Ag2ZnSiSe4 (space group I-4), Al on Zn's site, in the growth that favours it most | r2SCAN with HSE06 band edges | energy of defect formation with the Fermi level at the gap centre 0.39 eV
Cu2CdSiSe4 (space group Pmn21), P on Si's site, in the growth that favours it most | r2SCAN with HSE06 band edges | energy of defect formation with the Fermi level at the gap centre 1.67 eV
BaZnTe2O7 (space group #40), S_O center, Wyckoff position 8c at (0.01, 0.14, 0.69), growth conditions giving the defect its lowest formation energy | r2SCAN with HSE06 band edges (remark: further charges may be stable) | energy of defect formation with the Fermi level at the gap centre 4.86 eV
Cu2HgGeSe2S2 (space group C2), N on S's site, in the growth that favours it most | r2SCAN with HSE06 band edges | energy of defect formation with the Fermi level at the gap centre 2.67 eV
β-TeO$_2$ (space group Pbca, no. 61), Cu interstitial (Cu$_{i}$), in the growth that favours it most | r2SCAN+rVV10 with HSE06 band edges (remark: further charges may be stable) | energy of defect formation with the Fermi level at the gap centre 1.20 eV
Li8Ta2O9 (space group P-1), Li vacancy, site 2i at 0.45 0.12 0.26, in the growth that favours it most | r2SCAN with HSE06 band edges | energy of defect formation with the Fermi level at the gap centre 0.53 eV
HfOS (space group P2$_1$3, no. 198), F dopant on a S site (F$_{S}$), in the growth that favours it most | r2SCAN with HSE06 band edges | energy of defect formation with the Fermi level at the gap centre 0.23 eV
Nb$_2$S$_9$ (space group P$\bar{1}$, no. 2), N dopant on a S site (N$_{S}$), site 2i at 0.01 0.58 0.79, in the growth that favours it most | r2SCAN+rVV10 with HSE06 band edges | energy of defect formation with the Fermi level at the gap centre 2.41 eV
In3GaP4 (space group P-43m), In on Ga's site, in the growth that favours it most | r2SCAN with HSE06 band edges (remark: Its formation energy is below zero at every Fermi level, so either the crystal takes up this defect in bulk, or a competing phase that would limit it isn't listed) | energy of defect formation with the Fermi level at the gap centre -0.14 eV
CaBi$_6$V$_4$O$_{20}$ (space group P$\bar{1}$, no. 2), Pb dopant on a Bi site (Pb$_{Bi}$), site 2i at 0.2 0.71 0.67, in the growth that favours it most | r2SCAN with HSE06 band edges | energy of defect formation with the Fermi level at the gap centre 0.33 eV
Sb$_2$Se$_3$ (space group C2/m, no. 12), O dopant on a Se site (O$_{Se}$), site 4i at 0.12 0 0.96, in the growth that favours it most | r2SCAN+rVV10 with HSE06 band edges | energy of defect formation with the Fermi level at the gap centre 0.85 eV
Zn$_2$SiO$_4$ phase II, P dopant on a Si site (P$_{Si}$), in the growth that favours it most | r2SCAN with HSE06 band edges | energy of defect formation with the Fermi level at the gap centre -1.02 eV
ordered Mg$_{0.5}$Zn$_{0.5}$O (space group P3m1, no. 156), H interstitial (H$_{i}$), in the growth that favours it most | r2SCAN with HSE06 band edges (remark: further charges may be stable) | energy of defect formation with the Fermi level at the gap centre 0.82 eV
Li$_2$GeO$_3$ (space group Cmc2$_1$, no. 36), F dopant on an O site (F$_{O}$), site 8b at 0.15 0.18 0.4, in the growth that favours it most | r2SCAN with HSE06 band edges | energy of defect formation with the Fermi level at the gap centre 0.59 eV
La$_2$Cu$_2$O$_2$TeS (space group P4mm, no. 99), F dopant on a Te site (F$_{Te}$), in the growth that favours it most | r2SCAN with HSE06 band edges | energy of defect formation with the Fermi level at the gap centre 1.57 eV
andalusite (Al$_2$SiO$_5$), Si interstitial (Si$_{i}$), in the growth that favours it most | r2SCAN with HSE06 band edges | energy of defect formation with the Fermi level at the gap centre 2.86 eV
In$_{12}$Ga$_4$Ir$_2$O$_{15}$ (space group Pnn2, no. 34), vacancy on the O sublattice (V$_{O}$), site 4c at 0.2 0.56 0.23, in the growth that favours it most | r2SCAN with HSE06 band edges (remark: By its imaginary polar vibration the perfect crystal would distort at 0 K, and these numbers are for the undistorted form) | energy of defect formation with the Fermi level at the gap centre 0.42 eV
zinc-blende GaAs (space group F-43m), W on Ga's site, in the growth that favours it most | r2SCAN with HSE06 band edges | energy of defect formation with the Fermi level at the gap centre 2.67 eV
HfAs2O7 (space group P21/c), O vacancy, site 4e at 0.46 0.07 0.36, in the growth that favours it most | r2SCAN with HSE06 band edges (remark: further charges may be stable) | energy of defect formation with the Fermi level at the gap centre 1.10 eV
Ba$_2$CaUO$_6$ (space group C2/m, no. 12), vacancy on the O sublattice (V$_{O}$), site 8j at 0.04 0.26 0.31, in the growth that favours it most | r2SCAN with HSE06 band edges (remark: further charges may be stable) | energy of defect formation with the Fermi level at the gap centre -0.33 eV
Sr2(CN2)Cl2 (space group C2/m), interstitial H, in the growth that favours it most | r2SCAN with HSE06 band edges | energy of defect formation with the Fermi level at the gap centre 1.88 eV
Cu$_2$HgSiTe$_3$S (space group Cm, no. 8), vacancy on the S sublattice (V$_{S}$), in the growth that favours it most | r2SCAN+rVV10 with HSE06 band edges | energy of defect formation with the Fermi level at the gap centre 1.05 eV
shandite Co$_3$InSnS$_2$, Cl dopant on a S site (Cl$_{S}$), in the growth that favours it most | r2SCAN with HSE06 band edges | energy of defect formation with the Fermi level at the gap centre 1.26 eV
K$_2$LiAlP$_2$ (space group Ibam, no. 72), antisite Li on the K sublattice (Li$_{K}$), in the growth that favours it most | r2SCAN with HSE06 band edges | energy of defect formation with the Fermi level at the gap centre 0.47 eV
B-Ta$_2$O$_5$, Ag interstitial (Ag$_{i}$), in the growth that favours it most | r2SCAN with HSE06 band edges (remark: further charges may be stable) | energy of defect formation with the Fermi level at the gap centre 1.68 eV
ScNbO$_4$ (space group Pnc2, no. 30), vacancy on the O sublattice (V$_{O}$), site 4c at 0.19 0.21 0.29, in the growth that favours it most | r2SCAN with HSE06 band edges (remark: further charges may be stable) | energy of defect formation with the Fermi level at the gap centre -0.20 eV
Cd2GeSiAs4 (space group I-4), Ge on Cd's site, site 2a at 0 0 0, in the growth that favours it most | r2SCAN+rVV10 with HSE06 band edges | energy of defect formation with the Fermi level at the gap centre 1.22 eV
cubic Sc$_2$O$_3$, H dopant on an O site (H$_{O}$), in the growth that favours it most | r2SCAN with HSE06 band edges | energy of defect formation with the Fermi level at the gap centre -1.10 eV
rock-salt SrO, Ba dopant on a Sr site (Ba$_{Sr}$), in the growth that favours it most | r2SCAN with HSE06 band edges | energy of defect formation with the Fermi level at the gap centre 0.48 eV
NdBi2O4I (space group P4/mmm), O on I's site, in the growth that favours it most | r2SCAN with HSE06 band edges | energy of defect formation with the Fermi level at the gap centre 1.38 eV
AgCuAl$_2$S$_4$ (space group I$\bar{4}$2m, no. 121), vacancy on the S sublattice (V$_{S}$), in the growth that favours it most | r2SCAN with HSE06 band edges | energy of defect formation with the Fermi level at the gap centre 2.10 eV
guanajuatite (Bi$_2$Se$_3$), Br dopant on a Se site (Br$_{Se}$), site 4c at 0.22 0.25 0.3, in the growth that favours it most | r2SCAN+rVV10 with HSE06 band edges (remark: further charges may be stable) | energy of defect formation with the Fermi level at the gap centre -0.18 eV